Simulation summary

formula, space group, functional, density of electronic states at εF [per eV per atom]
ZrTiRh6, P63/mmc, DFT-r2SCAN, 0.98
SrAuZn2In, Imm2, DFT-r2SCAN, 0.49